We ran HSE06 + spin-orbit coupling on the junction between Al0.0625Ga0.9375Sb and AlP0.125Sb0.875 on Al0.0625Ga0.9375Sb(001) and found that its conduction band offset (AlP0.125Sb0.875 relative to Al0.0625Ga0.9375Sb) is 0.284 eV, its valence band offset (Al0.0625Ga0.9375Sb relative to AlP0.125Sb0.875) is 0.464 eV, its theoretical band gap of Al0.0625Ga0.9375Sb is 0.637 eV and its theoretical band gap of AlP0.125Sb0.875 is 1.385 eV.
When rhombohedral RbHoSe2(0001) grown on orthorhombic MgB4(100), coincidence cell 2 is calculated with r2SCAN+rVV10, the work of separation per unit area is 0.466 J m-2 and the smallest cross-interface atomic separation is 3.08 angstrom.